r2SCAN gives orthorhombic barium zinc oxysulfide (space group Cmcm, orthorhombic) a volume of the conventional unit cell of 312.5 Å³ and a number of formula units Z of 4.
r2SCAN+rVV10 gives tetragonal LaBiOSeS (space group P4/nmm, tetragonal) a unit cell volume of 238.0 Å³ and a number of formula units Z of 2.